First-principles data

Boltzmann equation in r2SCAN+rVV10 gives CuBe2GaTe4 (I-4) (temperature: 300) a κl,avg (300 K, phonon BTE, r2SCAN) of 18.83 W/m-K, a worst-direction phonon thermal conductivity kph at 300 K (Boltzmann transport, r2SCAN) of 17.61 W/m-K, a κL,max/κL,min at 300 K (r2SCAN, BTE) of 1.10, a mean ratio of phonon line width to phonon frequency at 300 K (DFT-BTE, r2SCAN) of 0.68 % and a proportion of κL due to wave-like phonon tunnelling at 300 K (Boltzmann equation, r2SCAN) of 0.28 %.

Boltzmann equation in r2SCAN+rVV10 predicts that S1 Se5 W3 (No. 12) (temperature: 300) has a κl,avg (300 K, phonon BTE, r2SCAN) of 39.36 W/m-K, a worst-direction phonon thermal conductivity kph at 300 K (Boltzmann transport, r2SCAN) of 2.53 W/m-K, a κL,max/κL,min at 300 K (r2SCAN, BTE) of 23.19, a mean ratio of phonon line width to phonon frequency at 300 K (DFT-BTE, r2SCAN) of 0.21 % and a proportion of κL due to wave-like phonon tunnelling at 300 K (Boltzmann equation, r2SCAN) of 0.33 %.